Simulation summary

TiNb5Co4Ni2 [Imm2]
functional: PET-OMat-S (machine-learned potential)
conventional cell volume (24 atoms): 340.3 Å³

Li$_{2}$B$_{4}$O$_{7}$ [I4$_{1}$cd]
functional: PBE0
conventional cell volume: 962.0 Å³
number of atoms in the cell: 104
volume per atom: 9.250 Å³

La$_{3}$Al$_{2}$Ge$_{2}$ [Immm]
functional: GGA-PBE
conventional cell volume: 367.9 Å³
number of atoms in the cell: 14

LiSbP2O7 [P21, #4]
functional: r²SCAN
conventional cell volume (22 atoms): 312.0 Å³

FeSbO$_{4}$ [I4$_{1}$md]
functional: r²SCAN
conventional cell volume: 265.0 Å³
number of formula units Z: 4

aluminum manganese tungsten oxide (Al2MnWO8) [Cmmm, #65]
functional: GGA-PBEsol
conventional cell volume (24 atoms): 230.4 Å³

TiSi3TaC5 [P3m1]
functional: r²SCAN
conventional cell volume: 116.9 Å³
number of formula units Z: 1

Mg5GaSn [P4/mmm]
functional: HSE06
conventional cell volume (Z = 1): 155.7 Å³

ZnGeSe3 [R-3]
functional: r²SCAN
conventional cell volume (hexagonal axes, 30 atoms): 701.1 Å³

Lu$_{3}$ScO$_{6}$ [R$\bar{3}$]
functional: r²SCAN
conventional cell volume (hexagonal axes, 60 atoms): 785.4 Å³
volume per atom: 13.09 Å³

Zr$_{3}$AuAl$_{3}$ [Cmcm]
functional: r²SCAN
conventional cell volume: 539.0 Å³
number of formula units Z: 4

La3Mn4Sn4 [Immm]
functional: r²SCAN
conventional cell volume: 546.0 Å³
number of formula units Z: 2

Mn2RhB2 [Cmmm]
functional: HSE06
conventional cell volume: 105.9 Å³
number of atoms in the cell: 10

TiCoPtZn [F$\bar{4}$3m]
functional: r²SCAN
remark: not the ground state
conventional cell volume: 220.0 Å³
number of atoms in the cell: 16

CeUVO$_{6}$ [P$\bar{3}$1c]
functional: r²SCAN+U
conventional cell volume: 258.5 Å³
number of atoms in the cell: 18

Li$_{3}$AlGa$_{2}$S$_{3}$Se$_{3}$ [Cm]
functional: GGA-PBEsol
conventional cell volume (Z = 2): 415.9 Å³
volume per atom: 17.33 Å³